DFT results

## Al3NiPt (space group C2/m)
DFT-r2SCAN results
total spin moment: 0.00 μB/formula unit

## BiLa7O12 (space group R-3)
r²SCAN+rVV10 results
total magnetic moment per formula unit: 0.00 μB

## NiPd8Pt3Tl4 (space group I4/mmm)
DFT-r2SCAN results
remark: another spin order may be lower
net moment: 1.77 μB/formula unit

## Mn8Ni9Al18Bi (space group C2/m)
DFT-r2SCAN results
remark: the magnetic order is undecided
net moment per formula unit: 24.76 μB

## MoRe3Zr2 (space group P63/mmc)
DFT-PBE results
total magnetic moment: 0.00 μB per formula unit

## B4TiW3 (space group Pmm2)
DFT-r2SCAN results
total magnetic moment: 0.00 μB per formula unit

## CuO2Y (space group P2/c)
DFT-r2SCAN results
total magnetic moment: 0.00 μB per formula unit

## Co3Pd (space group Pmmn)
DFT-HSE06 results
remark: another spin order may be lower
total spin moment: 6.37 μB per formula unit

## FeNi2Ag (space group P4/mmm)
DFT-PBEsol results
remark: another spin order may be lower
net moment per formula unit: 3.65 μB

## ILa3Ni4 (space group P-6m2)
r²SCAN+rVV10 results
remark: the magnetic order is undecided
magnetic moment: 0.00 μB per formula unit

## Co7Ge8WTe8 (space group P1)
DFT-r2SCAN results
remark: the magnetic order is undecided
total spin moment: 1.11 μB/formula unit

## NbS2Sn (space group P63/mmc)
DFT-PBE results
total magnetic moment per formula unit: 0.00 μB

## Cu3S2TaTe2 (space group Cmm2)
DFT-r2SCAN results
M_tot per f.u.: 0.00 μ_B

## FeNiSe2 (space group P-4m2)
DFT-PBE results
remark: not the ground state
total magnetic moment per formula unit: 1.56 μB

## C40 Si2V (space group P6422)
LAK results
magnetic moment: 0.28 μB per formula unit

## Cl2CrCuO (space group C2/c)
DFT-PBE results
total magnetic moment: 3.0 μB per formula unit

## Cs3Pb4CuF12 (space group Immm)
DFT-HSE06 results
net moment per formula unit: 0.00 μB

## B5BeZr3 (space group R32)
DFT-r2SCAN results
total spin moment per formula unit: 0.00 μB

## BCCoLa (space group P4/nmm)
DFT-r2SCAN results
remark: another spin order may be lower
total spin moment per formula unit: 0.80 μB

## AgF6Ti (space group P-1)
DFT-r2SCAN results
magnetic moment: 0.00 μB per formula unit

## BaMgPF (space group P4/nmm)
DFT-r2SCAN results
magnetic moment: 0.00 μB/formula unit

## K2Cu2CrTe4 (space group C2/m)
DFT-HSE06 results
remark: other calculations of this phase find no net moment
total magnetic moment: 2.86 μB per formula unit

## Hf2TiO5 (space group Cmc21)
DFT-PBEsol results
remark: another spin order may be lower
net moment per formula unit: 1.98 μB

## Co6CrY (space group P4/mmm)
DFT-r2SCAN results
remark: doubtful; another spin order may be lower
magnetic moment per formula unit: 4.49 μB

## orthorhombic LaO3Ti
r²SCAN+U results
net moment: 0.00 μB/formula unit

## Zn2Ni3SbO8 (space group R-3m)
DFT-r2SCAN results
total spin moment: 0.00 μB per formula unit

## O3W (space group R3)
r²SCAN+rVV10 results
net magnetic moment: 0.00 μB per formula unit

## FeIrNiZn (space group I-4m2)
DFT-r2SCAN results
net moment per formula unit: 4.31 μB

## O6Ti2Zr (space group P-31m)
r²SCAN+rVV10 results
net moment per formula unit: 0.00 μB

## WVS4 (space group P-6m2)
DFT-HSE06 results
remark: another spin order may be lower
magnetic moment: 1.00 μB/formula unit

## KNaBeI4 (space group Pnma)
r²SCAN+rVV10 results
total spin moment: 0.00 μB/formula unit

## Co5Ga3 (space group Cmmm)
DFT-PBEsol results
net magnetic moment: 4.17 μB/formula unit